At the r2SCAN+SOC level, Zr incorporated on the Hf sublattice in HfTiGe (P4/nmm, #129) (1 in 8) shows a DOS near EF (about ±0.4 eV) of 0.729 states/eV per atom.